Simulation summary

WGe5C6 (space group C222), on the lattice of WSi5C6 by PBEsol -> min. optical phonon freq. at Γ (imag. as negative) 121.8 cm-1
ZrOs2/Si(111) stack by r2SCAN with HSE06 band edges (remark: this method failed its lab check) -> electron barrier height 0.46 eV, hole barrier height 0.66 eV
La(100) [Fm-3m]/HfZrO4(001) [P21] [ferroelectric hafnia (100)] stack by r2SCAN+rVV10 (remark: this method failed a lab check: work of separation) -> work of separation 2.33 J/m²
Zr3LaF15 (space group R3m) by HSE06 -> calculated direct gap E_g^dir 8.34 eV, calculated E_g^SOC 8.27 eV